Na2BaRuF8 [P2/m] by r²SCAN shifted to the HSE06 gap => calculated absorption edge offset above Eg 1.43 eV, photon energy hν at the 10 per micron onset of direct absorption 6.20 eV, optical absorption coefficient for vertical transitions at a wavelength of 589 nm 0.00 per μm, ideal PCE at 0.5 μm absorber thickness (direct transitions only) 0.6 %
Ca₄PbPo₅ [I4/mmm, No. 139] by r²SCAN shifted to the HSE06 gap with spin–orbit coupling => calculated absorption edge offset above Eg 0.16 eV, photon energy hν at the 10 per micron onset of direct absorption 1.23 eV, ideal PCE at 0.5 μm absorber thickness (direct transitions only) 3.8 %